Simulation summary

compound  space group  system  method  result
Ca2PdAg  Fm-3m  -  r2SCAN  wavelength at the reflectance minimum 460 nm; minimum reflectance of the dip 44 %
PbBr$_2$(001) (Pnma) covered by PtSi(101) (Pnma)  -  -  r2SCAN+rVV10  shortest nearest-neighbour distance across the interface 2.48 Å; interface dipole 0.368 eV
trigonal MgScCu$_2$Ga$_2$(11$\bar{2}$0) slab  No. 164  film 6.4 angstroms in thickness  HISS+SOC  near-Fermi-level density of states (DOS, window half-width ≈ 0.2 eV) 0.431 states/eV per atom
rhombohedral CdNiGa$_4$O$_8$  No. 160  -  r2SCAN+U  mean-field ordering temperature 13 K; paramagnetic Curie temperature θ$_p$ -29 K
monoclinic TlCuTiTe$_3$  No. 11  -  r2SCAN+rVV10  electron density-of-states effective mass 2.3 m_0; effective density of states in the conduction band at 300 K 8.7e+19 per cm³; gap to the next-higher conduction band 0.04 eV; m$_h$* 0.53 m_0; hole density-of-states effective mass 1.6 m_0; 300 K effective density of valence-band states N$_V$ 5.1e+19 per cm³
BaAg2GeTe3S  P1  -  HSE06+SOC  undoped thermopower S at 300 K with relaxation time inversely proportional to the DOS -319 μV/K; undoped thermopower S at 600 K with relaxation time inversely proportional to the DOS -192 μV/K; undoped thermopower S at 900 K with relaxation time inversely proportional to the DOS -140 μV/K
tetragonal strontium trisulfide (SrS$_3$)  No. 113  $\mathrm{F_{S}}$, Wyckoff position 4e at (0.18, 0.68, 0.47)  r2SCAN with HSE06 band edges  N$_{unpaired}$ (q = +1) 0.00; N$_{unpaired}$ (q = 0) 1; N$_{unpaired}$ (q = -1) 0.00
orthorhombic KEr$_2$Cu$_3$Se$_5$  No. 63  -  r2SCAN  electron effective mass m$_e$* along the a direction 0.24 m_0; m$_e$*[010] 0.91 m_0; c-axis electron effective mass 1.2 m_0
orthorhombic NaTa$_3$O$_8$  No. 72  -  r2SCAN  percentage lattice strain Δa/a at 1% volume dilatation 0.40; per cent change in b-axis length for a unit-cell volume change of 1 per cent 0.18; Δc/c$_0$ in percent at a ΔV/V$_0$ of 1% 0.41
tetragonal CsPt$_2$SnGe  No. 107  -  PBEsol  electron mean free path–resistivity product λρ_0 26.8 10⁻¹⁶ Ω m²; resistivity times electron mean free path along the axis where the product is smallest 20.9 10⁻¹⁶ Ω m²; (ρλ)_max (worst axis) 61.5 10⁻¹⁶ Ω m²; signed spin polarisation of the current (majority +, minority −) 0.00 %
orthorhombic ScFe$_2$BC  No. 63  -  r2SCAN  normalized first moment of the occupied C 2p projected density of states about E$_F$ -3.81 eV
orthorhombic LiInZrS$_4$  No. 74  -  r2SCAN  formation energy -1.39 eV per atom
Sr3Zn3Bi  P63/m  -  r2SCAN  interband contribution to ε$_2$ at 0.5 eV 8.6; interband contribution to ε$_2$ at 0.75 eV 13; interband contribution to ε$_2$ at 1 eV 22; interband contribution to ε$_2$ at 1.25 eV 21; interband contribution to ε$_2$ at 1.5 eV 18; interband contribution to ε$_2$ at 2 eV 16
CuAg2PTe4  I-4, No. 82  -  HSEsol  formation energy -0.05 eV per atom
Ba3Sr3In2Ga  P-62m  -  r2SCAN  bulk modulus K 19 GPa
Tl2Pb3UTe6  C2/m  -  r2SCAN+rVV10  occupied Te 5p band center relative to the valence band maximum -2.07 eV
rhombohedral KLi$_3$B$_4$O$_8$  No. 148  at T = 600 K  r2SCAN  ω at 50% κ$_{ph}$ accumulation 58 cm^-1; ω at 90% κ$_{ph}$ accumulation 152 cm^-1
PdSnS3  C2/m  electrons  HSE06+SOC  S (600 K, doping 1e+18 cm⁻³) -564 μV/K; S (600 K, doping 1e+19 cm⁻³) -367 μV/K; S (600 K, doping 1e+20 cm⁻³) -184 μV/K; S (600 K, doping 1e+21 cm⁻³) -75 μV/K
orthorhombic Sr$_{12}$MgAg$_5$  No. 71  -  r2SCAN  spontaneous magnetization 0.017 T; spin polarization at E$_F$ 5 %
monoclinic Ba$_2$(PO$_4$)I  No. 14  -  HSE06  calculated E$_{gap}$ 5.48 eV
hexagonal YNi$_3$Cu$_2$  No. 191  ε$_{biax}$ = -0.75% in the (0001) plane  LDA  near-Fermi-level density of states (DOS, window half-width ≈ 0.2 eV) 0.667 states/eV per atom
tetragonal Sc$_2$PdAl$_8$  No. 123  neutral $\mathrm{V_{Sc}}$, scandium-rich environment  r2SCAN  formation enthalpy 2.26 eV
tetragonal WCo$_2$Ni  No. 139  -  HISS  lowest zone-center optical phonon frequency (negative if imaginary) 166.6 cm^-1
rhombohedral Li$_2$AgBiBr$_6$  No. 146  fixed Li$_2$AgBiCl$_6$ cell  optB88-vdW  calculated direct gap E$_g$,dir 2.693 eV